Calculated properties

LuScCoSi₂ in C2/m, #12 by r2SCAN meta-GGA -> formation energy -0.79 eV per atom
Ba₆AsTe₂I₃ in C2/m, #12 by r2SCAN+rVV10 -> Ba 5d partial density of states at the Fermi level per eV per Ba atom 0.70, As 4s partial density of states at the Fermi level per eV per As atom 0.001, As 4p partial density of states at the Fermi level per eV per As atom 0.048, Te 5s partial density of states at the Fermi level per eV per Te atom 0.001, Te 5p partial density of states at the Fermi level per eV per Te atom 0.035, I 5p partial density of states at the Fermi level per eV per I atom 0.032
Sr₆BiAl(BO₃)₆ in R3̄, #148, neutral missing O atom (v_O), 18f site at (0.03, 0.87, 0.16), O-rich conditions by r2SCAN meta-GGA -> E_f 5.49 eV
Cs₂Np₂O₇ in C2/m, #12 by r2SCAN+U -> magnitude of m_s(Np) with SOC 0.80 Bohr magnetons
ZrSnS₄ in I4̄, #82 by DFT (PBEsol) -> total (electronic + ionic) dielectric constant 10.4
amorphous In15Se66S19 by r2SCAN+rVV10 (remark: a learned potential made the glass) -> material density 4.37 g/cc
Cu3AsO4 in I-42m by r2SCAN meta-GGA -> perceptual lightness L* 48, colour parameter a* -2, b* 10, colour coordinate C* (CIELAB) 10
CoTa₃(PO₄)₆ in P1, #1 by r2SCAN+U -> net magnetic moment μ 0.12 μ_B/atom
IrCuAl₂ in Cmme, #67, (110) surface, slab thickness = 4.3 Å by DFT (PBEsol) -> DOS within ~0.2 eV of E_F 0.564 states/eV per atom
C₁₅H₁₀N₄O₂ in P1̄, #2 by r2SCAN+rVV10 -> electron band mass 4.30 m₀
InGa₃BAs₅ in R3m, #160 by DFT (PBEsol) -> lowest Γ-point phonon frequency excluding acoustic modes (imaginary reported as negative) 36.35 1/cm
WMnIr₆ in P4/mmm, #123 by r2SCAN meta-GGA -> volume-normalised absorption cross-section of a small spherical particle in water over 400–700 nm 6.7 μm²/μm³, volume-normalised absorption cross-section of a small spherical particle in water over 700–1350 nm 3.3 μm²/μm³
tribarium diarsenate in R3̄m, #166, electrons as charge carriers by r2SCAN+SOC -> thermopower S with 1e+18 carriers/cm³ at 600 K -477 μV/K, thermopower S with 1e+19 carriers/cm³ at 600 K -282 μV/K, thermopower S with 1e+20 carriers/cm³ at 600 K -113 μV/K
ZrMo₃S₇Te in P3m1, #156, neutral missing S atom (v_S) (site 6 of 7), 36-atom supercell by vdW-DF2 -> DOS within ~0.4 eV of E_F 0.298 states/eV per atom
TlAgVI₆ in C2, #5 by r2SCAN+U+rVV10 -> formation energy -0.42 eV per atom
Ba2TiRuO6 in P4/mmm by DFT (PBEsol) -> DOS within ~0.2 eV of E_F 0.399 states/eV per atom, isotropic shear modulus μ (Hill approximation) 102.6 GPa, aggregate Young's modulus Y (VRH) 259.9 GPa, c11 303.2 GPa, c12 150.6 GPa, c13 109.3 GPa
Nb₂Co₃Ni₃ in Pmmm, #47 by r2SCAN meta-GGA -> plasma energy ħω_p 3.05 eV, √⟨v_F²⟩ 2.72 ×10⁵ m/s, product of resistivity and mean free path 19.8 ×10⁻¹⁶ Ω m², minimum plasma energy ħω_p 2.76 eV, largest principal plasma frequency 3.25 eV, resistivity–mean free path product along the best axis 16.0 ×10⁻¹⁶ Ω m²
Ag₇Zn₅ in C2/m, #12 by r2SCAN meta-GGA -> reflectance at 450 nm 71 %, reflectance at 550 nm 74 %, reflectance at 633 nm 81 %, reflectance at 650 nm 83 %
MnAu₅ in P6̄2m, #189, under +2.25% shear between [0001] and [11̄00] by DFT (PBEsol) (remark: without LO-TO splitting) -> highest-frequency Γ mode without LO–TO splitting 172 1/cm
Zn₂Ti₅N₃ in R3̄m, #166, (101̄1) surface by r2SCAN meta-GGA -> E_surf 1.96 J m⁻²
Ni₃AuN in Pm3̄m, #221 by r2SCAN meta-GGA -> spontaneous magnetization 0.18 T, spin polarisation P(E_F) -43 %
BaMgCuAs2 in I-4m2 by r2SCAN meta-GGA -> average Bader charge of Ba 1.36 e, average Bader charge of Mg 1.61 e, average Bader charge of Cu 0.02 e, average Bader charge of As -1.49 e
YRhSi3 in Cmmm by r2SCAN meta-GGA -> bare intraband plasma frequency ħω_p 4.00 eV, lowest of the three principal unscreened plasma energies 2.91 eV, lowest volume plasmon energy E_p 17.55 eV, solar absorptance of an opaque sample 49 %, visible light transmission (VLT) through a 10 nm film 34 %, hyperbolic spectral bandwidth Δ(ħω) 0.00 eV
wurtzite-derived Mg₂SbN₃, missing Mg atom (v_Mg), in equilibrium with the competing phases the host would decompose into by r2SCAN with HSE06 band edges (remark: further charges may be stable) -> defect formation energy E^f for a mid-gap Fermi level 3.89 eV